## HfZrCu2Ga2 [P-6m2]
DFT-r2SCAN results
cell volume: 97.74 Å³
number of atoms in the cell: 6

## MoNb2C [Cmcm]
PET-OMat-S (machine-learned potential) results
conventional cell volume: 227.9 Å³
number of atoms in the cell: 16

## Sn₄Zn₂S₃Se₃ [P3m1, trigonal]
DFT-PBEsol results
volume of the unit cell: 346.6 Å³
number of formula units Z: 1

## BiNbO4 [Pbcn]
DFT-r2SCAN results
volume of the conventional unit cell (Z = 4): 340.2 Å³

## Nb2MoS2Se4 [P3m1]
GFN1-xTB (tight binding) results
remark: doubtful: it relaxed to a cell whose proportions differ from the given one's by over 8%
unit-cell volume (9 atoms): 163.7 Å³

## Sr-Hg-Ga compound SrHg₂Ga₂ [I4/mmm, tetragonal]
HSE12s results
cell volume (10 atoms): 245.2 Å³

## ruthenium bismuth oxide RuBiO₃ [Pm3̄m, cubic]
PET-OMat-S (machine-learned potential) results
volume of the conventional unit cell: 62.88 Å³
number of formula units Z: 1
volume per atom: 12.58 Å³

## Sr3In4Ge2 [C2/m]
DFT-PBEsol results
unit cell volume (18 atoms): 494.8 Å³

## cadmium selenide CdSe [Cmc2₁, orthorhombic]
bond-order (force field) results
unit cell volume: 221.0 Å³
number of formula units Z: 4

## iron niobium molybdenum selenide FeNbMo₂Se₈ [Pmm2, orthorhombic]
r2SCAN+rVV10 results
volume of the unit cell: 248.6 Å³
number of atoms in the cell: 12
volume per atom: 20.72 Å³

## ScGaN2 [Pna21]
DFT-r2SCAN results
volume of the conventional unit cell: 204.2 Å³
number of formula units Z: 4

## yttrium gallium nitride YGa₂N₃ [P2₁/m, monoclinic]
DFT-r2SCAN results
cell volume V (12 atoms): 156.0 Å³
volume per atom: 13.00 Å³